ZnMgO2 (space group Pna21, No. 33)
functional: DFT (r2SCAN)
remark: signs depend on the cell's orientation
second harmonic generation (SHG) coefficient d33: 5.63 pm/V
second harmonic generation (SHG) coefficient d31: -1.70 pm/V
second harmonic generation (SHG) coefficient d32: -1.70 pm/V

CoAsS (space group P213, No. 198)
functional: DFT (r2SCAN)
remark: signs depend on the cell's orientation
second harmonic generation (SHG) coefficient d14: -11.0 pm/V

Li4Be3P3O12Br (space group P-43n, No. 218)
functional: DFT (r2SCAN)
remark: signs depend on the cell's orientation
second harmonic generation (SHG) coefficient d14: 0.52 pm/V

Ag2BaGeTeS3 (space group P1, No. 1)
functional: DFT (r2SCAN)
remark: signs depend on the cell's orientation
second harmonic generation (SHG) coefficient d22: -29.6 pm/V
second harmonic generation (SHG) coefficient d11: -17.1 pm/V
second harmonic generation (SHG) coefficient d31: -16.1 pm/V
second harmonic generation (SHG) coefficient d33: -15.2 pm/V
second harmonic generation (SHG) coefficient d32: 13.7 pm/V
second harmonic generation (SHG) coefficient d23: 13.2 pm/V

GaAl3P4 (space group P-43m)
functional: DFT (r2SCAN)
remark: signs depend on the cell's orientation
second harmonic generation (SHG) coefficient d14: 22.3 pm/V

Mg2ZnMoN4 (space group I-42m)
functional: DFT (r2SCAN)
remark: signs depend on the cell's orientation
second harmonic generation (SHG) coefficient d14: -11.4 pm/V

Mg4Se3S (space group R3m)
functional: DFT (r2SCAN)
remark: signs depend on the cell's orientation
second harmonic generation (SHG) coefficient d33: -3.14 pm/V
second harmonic generation (SHG) coefficient d22: -2.24 pm/V
second harmonic generation (SHG) coefficient d31: 1.67 pm/V

AgAu2PS4 (space group I222)
functional: DFT (r2SCAN)
remark: signs depend on the cell's orientation
second harmonic generation (SHG) coefficient d14: 19.9 pm/V

CuAuAl2Te4 (space group I-4)
functional: DFT (r2SCAN)
remark: signs depend on the cell's orientation
second harmonic generation (SHG) coefficient d14: -61.5 pm/V
second harmonic generation (SHG) coefficient d31: -3.53 pm/V

CdCu2SiS4 (space group I-42m, No. 121)
functional: DFT (r2SCAN)
remark: signs depend on the cell's orientation
second harmonic generation (SHG) coefficient d14: -4.26 pm/V

Y13La3O24 (space group P1, No. 1)
functional: DFT (r2SCAN)
remark: signs depend on the cell's orientation
second harmonic generation (SHG) coefficient d11: 0.34 pm/V
second harmonic generation (SHG) coefficient d22: 0.22 pm/V
second harmonic generation (SHG) coefficient d12: -0.20 pm/V
second harmonic generation (SHG) coefficient d33: -0.16 pm/V
second harmonic generation (SHG) coefficient d14: -0.11 pm/V
second harmonic generation (SHG) coefficient d23: -0.07 pm/V

Y2C3O9 (space group I213, No. 199)
functional: DFT (r2SCAN)
remark: signs depend on the cell's orientation
second harmonic generation (SHG) coefficient d14: 0.78 pm/V

BiBaNa (space group P-62m, No. 189)
functional: DFT (r2SCAN)
remark: signs depend on the cell's orientation
second harmonic generation (SHG) coefficient d11: 47.5 pm/V

KIO3 (space group R3, No. 146)
functional: DFT (r2SCAN)
remark: signs depend on the cell's orientation
second harmonic generation (SHG) coefficient d33: -7.36 pm/V
second harmonic generation (SHG) coefficient d31: -6.94 pm/V
second harmonic generation (SHG) coefficient d22: -4.14 pm/V
second harmonic generation (SHG) coefficient d11: 0.04 pm/V

ZnGeN2 (space group I-42d, No. 122)
functional: DFT (r2SCAN)
remark: signs depend on the cell's orientation
second harmonic generation (SHG) coefficient d14: 5.55 pm/V

Zn2OS (space group I-42d, No. 122)
functional: DFT (r2SCAN)
remark: signs depend on the cell's orientation
second harmonic generation (SHG) coefficient d14: 2.98 pm/V